Computed values

1. PbTe (space group P63/mmc), biaxially strained by -1.2% in the (11-20) plane: DFT-r2SCAN ε⊥ (normal to the (11-20) plane) 1.327 %
2. RuTaK2O6 (space group Fm-3m): DFT-PBEsol net spin moment 0.14 μB/atom
3. HfSc2BaO6 (space group R3): DFT-PBEsol (remark: doubtful) hole effective mass (harmonic mean over directions) 3.104 mₑ
4. Nb2O14S3 (space group Pna21), W_Nb, 4a position with (x, y, z) = (0.06, 0.12, 0): r2SCAN with HSE06 band edges number of unpaired electrons per defect of charge +1 0.00, number of unpaired electrons per defect of charge 0 1
5. triclinic Bi2Rh: r2SCAN+rVV10 mean atoms-in-molecules (AIM) basin volume for Rh 19.1 Å3, mean atoms-in-molecules (AIM) basin volume for Bi 28.6 Å3
6. RhCo3Pt2 (space group Pmm2): PBEsol+DMFT largest local d moment surviving at long times in the paramagnet 1.170 μB, largest instantaneous d-shell moment m_inst 1.778 μB, mass enhancement m*/m 2.522
7. InLaTeO6 (space group P-31c), conduction-band electrons: HSE06 + spin-orbit coupling Seebeck coefficient (1e+18 cm⁻³ doping, 300 K) -393 uV/K, Seebeck coefficient (1e+19 cm⁻³ doping, 300 K) -203 uV/K, Seebeck coefficient (1e+20 cm⁻³ doping, 300 K) -65 uV/K
8. MgNaHSe (space group R-3m): DFT-r2SCAN first-neighbor distance r(Mg–H) 1.81 Å, first-neighbor distance r(Na–H) 2.55 Å, first-neighbor distance r(Mg–Se) 2.57 Å, first-neighbor distance r(Na–Se) 3.04 Å
9. EuNpO4(OH)·H2O (space group P-1): DFT-r2SCAN ρ × λ (worst axis) 610 ×10⁻¹⁶ Ω m², transport spin polarization Pt 100 %
10. InZn2Rh4Fe (space group P4/mmm): DFT-r2SCAN ρ × λ (worst axis) 15.6 ×10⁻¹⁶ Ω m², transport spin polarization Pt 28 %
11. fcc Cu (100)/TiO2 (100) [P42/mnm], lattice match 3: r2SCAN+rVV10 smallest cross-interface atomic separation 1.93 Å, interface dipole Δ -0.876 eV
12. HfPo (space group P63/mmc): DFT-r2SCAN ΔHf -0.17 eV atom⁻¹
13. SrZn2(AsO4)2 (space group P21/c), F on O's site, site 4e at 0.42 0.21 0.57: r2SCAN with HSE06 band edges emission FWHM at 300 K for hole capture in charge state -1 0.68 eV
14. NH4LiPO3F (space group P21/c): r2SCAN+rVV10 lattice vibrational free energy at 50 K 177 meV/atom, lattice vibrational free energy at 100 K 176 meV/atom, lattice vibrational free energy at 200 K 170 meV/atom, lattice vibrational free energy at 298 K 159 meV/atom, lattice vibrational free energy at 600 K 100 meV/atom, lattice vibrational free energy at 1000 K -19 meV/atom
15. TiTaSi3C5 (space group P3m1): DFT (LDA) density of states within about 0.2 eV of the Fermi energy 0.417 states/eV per atom
16. rutile GeO2 (space group P42/mnm), migration of the Sb interstitial, q = +3: DFT-HSE06 migration barrier for 3D percolation 2.73 eV